Computed values

Task: estimate the HISS result for tetragonal Zr8HfTiGa2 (space group #139).
Answer: conventional cell volume (24 atoms) 517.3 Å³

Q: What does MACE-MPA-0+D3(BJ) (machine-learned potential) give for BaSrZrPbO6 (space group F-43m)?
A: The unit-cell volume (Z = 4) is 611.4 Å³.

Task: estimate the vdW-DF3-opt1 result for rhombohedral HfHgTe2 (space group #166).
Answer: unit cell volume (hexagonal axes) 409.6 Å³ and number of formula units Z 3

Task: estimate the DFT-r2SCAN result for hexagonal La3PdPt2Sn3 (space group #189).
Answer: cell volume V 215.7 Å³ and number of atoms in the cell 9

Q: What does mBEEF give for Ti3Mo3Ge2Si (space group P-62m)?
A: The conventional cell volume (9 atoms) is 136.0 Å³.

Q: What does DFT-r2SCAN give for MAX-phase Hf2GeC?
A: The volume of the unit cell is 126.6 Å³ and the number of formula units Z is 2.

Task: estimate the SCAN result for trigonal Ta2Ru (space group #164).
Answer: conventional cell volume (Z = 2) 96.19 Å³

Task: estimate the r²SCAN+rVV10 result for monoclinic TlSbO2 (space group #12).
Answer: cell volume V (16 atoms) 320.5 Å³

Task: estimate the r²SCAN+rVV10 result for tetragonal Ag2IBr (space group #122).
Answer: cell volume V 512.5 Å³ and number of formula units Z 4

Task: estimate the HISS result for tetragonal TiAgAl6 (space group #123).
Answer: unit-cell volume (8 atoms) 128.4 Å³

Task: estimate the DFT-PBEsol result for tetragonal LiCoAs (space group #129).
Answer: cell volume V 82.67 Å³ and number of atoms in the cell 6

Task: estimate the DFT-r2SCAN result for tetragonal BaHf2As2 (space group #139).
Answer: unit cell volume (10 atoms) 260.0 Å³ and volume per atom 26.00 Å³